N-type carriers in rhombohedral MgZr(SO4)3 (R3c, no. 161) was studied in HSE06 with spin–orbit coupling, where its thermopower at 600 K for a doping level of 1e+18 cm⁻³ equals -756 μV K⁻¹, its thermopower at 600 K for a doping level of 1e+19 cm⁻³ equals -557 μV K⁻¹, its thermopower at 600 K for a doping level of 1e+20 cm⁻³ equals -358 μV K⁻¹ and its thermopower at 600 K for a doping level of 1e+21 cm⁻³ equals -155 μV K⁻¹.

Holes in TbBi (Fm-3m) was studied in DFT-HSE06, where its thermopower at 600 K for a doping level of 1e+18 cm⁻³ equals -9 μV K⁻¹, its thermopower at 600 K for a doping level of 1e+19 cm⁻³ equals -9 μV K⁻¹, its thermopower at 600 K for a doping level of 1e+20 cm⁻³ equals -8 μV K⁻¹ and its thermopower at 600 K for a doping level of 1e+21 cm⁻³ equals 8 μV K⁻¹.

N-type carriers in monoclinic Cs3BP2 (C2/c, no. 15) was studied in HSE06 with spin–orbit coupling, where its thermopower at 600 K for a doping level of 1e+18 cm⁻³ equals -630 μV K⁻¹, its thermopower at 600 K for a doping level of 1e+19 cm⁻³ equals -432 μV K⁻¹, its thermopower at 600 K for a doping level of 1e+20 cm⁻³ equals -240 μV K⁻¹ and its thermopower at 600 K for a doping level of 1e+21 cm⁻³ equals -78 μV K⁻¹.

Within HSE06 with spin–orbit coupling, electrons in CuTaO3 (Pnma) is found to have a thermopower at 600 K for a doping level of 1e+18 cm⁻³ of -706 μV K⁻¹, a thermopower at 600 K for a doping level of 1e+19 cm⁻³ of -508 μV K⁻¹, a thermopower at 600 K for a doping level of 1e+20 cm⁻³ of -316 μV K⁻¹ and a thermopower at 600 K for a doping level of 1e+21 cm⁻³ of -137 μV K⁻¹.

N-type carriers in orthorhombic Ba2SiS4 (Pnma, no. 62) was studied in r²SCAN with spin–orbit coupling, where its thermopower at 600 K for a doping level of 1e+18 cm⁻³ equals -632 μV K⁻¹, its thermopower at 600 K for a doping level of 1e+19 cm⁻³ equals -434 μV K⁻¹, its thermopower at 600 K for a doping level of 1e+20 cm⁻³ equals -239 μV K⁻¹ and its thermopower at 600 K for a doping level of 1e+21 cm⁻³ equals -80 μV K⁻¹.

N-type carriers in orthorhombic lanthanum bismuth oxide La3BiO7 (Cmcm, no. 63) was studied in HSE06 with spin–orbit coupling, where its thermopower at 600 K for a doping level of 1e+18 cm⁻³ equals -536 μV K⁻¹, its thermopower at 600 K for a doping level of 1e+19 cm⁻³ equals -340 μV K⁻¹, its thermopower at 600 K for a doping level of 1e+20 cm⁻³ equals -159 μV K⁻¹ and its thermopower at 600 K for a doping level of 1e+21 cm⁻³ equals -45 μV K⁻¹.

Within HSE06 with spin–orbit coupling, n-type carriers in alpha-GaTe is found to have a thermopower at 600 K for a doping level of 1e+18 cm⁻³ of -582 μV K⁻¹, a thermopower at 600 K for a doping level of 1e+19 cm⁻³ of -386 μV K⁻¹, a thermopower at 600 K for a doping level of 1e+20 cm⁻³ of -204 μV K⁻¹ and a thermopower at 600 K for a doping level of 1e+21 cm⁻³ of -86 μV K⁻¹.

Within HSE06 with spin–orbit coupling, n-type carriers in monoclinic HfMo2O8 (C2/c, no. 15) is found to have a thermopower at 600 K for a doping level of 1e+18 cm⁻³ of -682 μV K⁻¹, a thermopower at 600 K for a doping level of 1e+19 cm⁻³ of -484 μV K⁻¹, a thermopower at 600 K for a doping level of 1e+20 cm⁻³ of -290 μV K⁻¹ and a thermopower at 600 K for a doping level of 1e+21 cm⁻³ of -126 μV K⁻¹.

Electrons in Sr3As4 (Fdd2) was studied in HSE06 with spin–orbit coupling, where its thermopower at 600 K for a doping level of 1e+18 cm⁻³ equals -592 μV K⁻¹, its thermopower at 600 K for a doping level of 1e+19 cm⁻³ equals -398 μV K⁻¹, its thermopower at 600 K for a doping level of 1e+20 cm⁻³ equals -223 μV K⁻¹ and its thermopower at 600 K for a doping level of 1e+21 cm⁻³ equals -76 μV K⁻¹.

Electrons in InPO4 (Pnma) was studied in HSE06 with spin–orbit coupling, where its thermopower at 600 K for a doping level of 1e+18 cm⁻³ equals -469 μV K⁻¹, its thermopower at 600 K for a doping level of 1e+19 cm⁻³ equals -274 μV K⁻¹ and its thermopower at 600 K for a doping level of 1e+20 cm⁻³ equals -107 μV K⁻¹.

Within HSE06 with spin–orbit coupling, holes in ScP3O9 (Cc) (remark: The holes are so heavy that they may hop rather than move in bands, which the calculation assumes) is found to have a thermopower at 600 K for a doping level of 1e+18 cm⁻³ of 768 μV K⁻¹, a thermopower at 600 K for a doping level of 1e+19 cm⁻³ of 570 μV K⁻¹, a thermopower at 600 K for a doping level of 1e+20 cm⁻³ of 371 μV K⁻¹ and a thermopower at 600 K for a doping level of 1e+21 cm⁻³ of 170 μV K⁻¹.

Valence-band holes in monoclinic yttrium chromium nitride Y2CrN4 (P2_1/m, no. 11) was studied in r²SCAN with spin–orbit coupling, where its thermopower at 600 K for a doping level of 1e+18 cm⁻³ equals 688 μV K⁻¹, its thermopower at 600 K for a doping level of 1e+19 cm⁻³ equals 490 μV K⁻¹, its thermopower at 600 K for a doping level of 1e+20 cm⁻³ equals 293 μV K⁻¹ and its thermopower at 600 K for a doping level of 1e+21 cm⁻³ equals 104 μV K⁻¹.

Within r²SCAN with spin–orbit coupling, electrons in Sr5Ge2N6 (C2/c) is found to have a thermopower at 600 K for a doping level of 1e+18 cm⁻³ of -432 μV K⁻¹, a thermopower at 600 K for a doping level of 1e+19 cm⁻³ of -239 μV K⁻¹ and a thermopower at 600 K for a doping level of 1e+20 cm⁻³ of -84 μV K⁻¹.

N-type carriers in monoclinic Ba4Mg(CN2)4F2 (P2_1/c, no. 14) was studied in r²SCAN with spin–orbit coupling, where its thermopower at 600 K for a doping level of 1e+18 cm⁻³ equals -704 μV K⁻¹, its thermopower at 600 K for a doping level of 1e+19 cm⁻³ equals -506 μV K⁻¹, its thermopower at 600 K for a doping level of 1e+20 cm⁻³ equals -310 μV K⁻¹ and its thermopower at 600 K for a doping level of 1e+21 cm⁻³ equals -128 μV K⁻¹.

Within HSE06 with spin–orbit coupling, electrons in YBiO3 (Pnma) is found to have a thermopower at 600 K for a doping level of 1e+18 cm⁻³ of -745 μV K⁻¹, a thermopower at 600 K for a doping level of 1e+19 cm⁻³ of -547 μV K⁻¹, a thermopower at 600 K for a doping level of 1e+20 cm⁻³ of -349 μV K⁻¹ and a thermopower at 600 K for a doping level of 1e+21 cm⁻³ of -156 μV K⁻¹.

Within HSE06 with spin–orbit coupling, valence-band holes in triclinic mercury vanadium oxide HgVO3 (P-1, no. 2) is found to have a thermopower at 600 K for a doping level of 1e+18 cm⁻³ of 657 μV K⁻¹, a thermopower at 600 K for a doping level of 1e+19 cm⁻³ of 458 μV K⁻¹, a thermopower at 600 K for a doping level of 1e+20 cm⁻³ of 261 μV K⁻¹ and a thermopower at 600 K for a doping level of 1e+21 cm⁻³ of 78 μV K⁻¹.

Within HSE06 with spin–orbit coupling, valence-band holes in double perovskite Sr2YTaO6 (remark: The holes are so heavy that they may hop rather than move in bands, which the calculation assumes) is found to have a thermopower at 600 K for a doping level of 1e+18 cm⁻³ of 866 μV K⁻¹, a thermopower at 600 K for a doping level of 1e+19 cm⁻³ of 668 μV K⁻¹, a thermopower at 600 K for a doping level of 1e+20 cm⁻³ of 469 μV K⁻¹ and a thermopower at 600 K for a doping level of 1e+21 cm⁻³ of 271 μV K⁻¹.

Electrons in Li5NbO5 (C2/m) was studied in HSE06 with spin–orbit coupling, where its thermopower at 600 K for a doping level of 1e+18 cm⁻³ equals -722 μV K⁻¹, its thermopower at 600 K for a doping level of 1e+19 cm⁻³ equals -524 μV K⁻¹, its thermopower at 600 K for a doping level of 1e+20 cm⁻³ equals -329 μV K⁻¹ and its thermopower at 600 K for a doping level of 1e+21 cm⁻³ equals -152 μV K⁻¹.

Within HSE06 with spin–orbit coupling, n-type carriers in monoclinic Ag3SiF7 (Cm, no. 8) is found to have a thermopower at 600 K for a doping level of 1e+18 cm⁻³ of -520 μV K⁻¹, a thermopower at 600 K for a doping level of 1e+19 cm⁻³ of -324 μV K⁻¹ and a thermopower at 600 K for a doping level of 1e+20 cm⁻³ of -144 μV K⁻¹.

Valence-band holes in cubic NaAlSiO4 (P2_13, no. 198) was studied in r²SCAN with spin–orbit coupling (remark: The holes are so heavy that they may hop rather than move in bands, which the calculation assumes), where its thermopower at 600 K for a doping level of 1e+18 cm⁻³ equals 871 μV K⁻¹, its thermopower at 600 K for a doping level of 1e+19 cm⁻³ equals 672 μV K⁻¹, its thermopower at 600 K for a doping level of 1e+20 cm⁻³ equals 474 μV K⁻¹ and its thermopower at 600 K for a doping level of 1e+21 cm⁻³ equals 274 μV K⁻¹.